Computed values

formula  symmetry  theory  result
Ga1 N8 Sc5 Y2  P4/mmm  r²SCAN  volume of the unit cell (16 atoms) 193.1 Å³; volume per atom 12.07 Å³
Ca1 O4 Sr1  P2/c  r²SCAN+D4  volume of the unit cell (12 atoms) 164.7 Å³